Calculated properties

[DD-RSH-CAM] P3 Sc1 Sr3 (No. 14), Sc self-interstitial (Sc_i) (remark: further charges may be stable): ε(3+/2+) − E_v = 1.56 eV, E_c − ε(3+/2+) = 1.12 eV, ε(2+/+) − E_v = 2.13 eV, E_c − ε(2+/+) = 0.55 eV